First-principles data

formula, theory, shortest interatomic distance across the interface [Å], interfacial dipole [eV]
rhombohedral Pt2Te3(0001) on top of trigonal La2O2S(0001), r2SCAN+rVV10, 3.34, 0.44
"hexagonal Ru(10-10) on top of tetragonal MgF2(110), fit 2", r2SCAN+rVV10, 2.11, 0.0924
fcc Rh(111) on top of cubic Ge(111), r2SCAN+rVV10, 2.39, 0.331
Im-3m Ta(100) on R-3c Fe2O3(01-12), r2SCAN+rVV10, 2.06, -0.613